Simulation summary

Crystal, Case, Functional, Remark, "Energy difference ΔE for Si-site substitution in bulk-like Si, measured from the main interface site [eV]", "Solute energy relative to the main interface site (Si site, third atomic layer on the Si side) [eV]", "E(Si site, 1st atomic layer of Si) − E(main interface site) [eV]"
P in place of Si at the interface of Al(001) on Si(001), 1.69×10¹⁴ per cm², HSE06 hybrid DFT, the contact is strongly strained; a lone dopant may differ; an idealized interface; the same calculation in r2SCAN failed its lab check, 1.57, 0.85, 0.00